Computed values

At the r2SCAN+U level, Co1 Fe1 Na1 O4 [Pc] shows a magnetic moment of 0.00 μB/formula unit. According to r2SCAN+rVV10, GeIrSe [Pca21] has a magnetic moment of 0.00 μB/formula unit. At the r2SCAN+rVV10 level, Pb1 Sn2 Tb1 [P4/mmm] (remark: 4f moments left out) shows a magnetic moment of 0.00 μB/formula unit. At the BEEF-vdW level, Ga4 Ho1 Pd1 [Cmcm] (remark: 4f moments left out) shows a magnetic moment of 0.00 μB/formula unit. At the GGA-PBEsol level, Co3 Fe3 Pd2 [P4mm] (remark: another spin order may be lower) shows a magnetic moment of 13.95 μB/formula unit. According to r²SCAN, Nd1 Pd2 Sn2 [I4/mmm] (remark: doubtful: the cell isn't fully relaxed; another spin order may be lower) has a magnetic moment of 3.68 μB/formula unit. At the r²SCAN level, YCuZnP2 [P2/m] shows a magnetic moment of 0.00 μB/formula unit. At the r2SCAN+U level, Ca1 Mn3 O5 [P2₁/m] shows a magnetic moment of 0.00 μB/formula unit.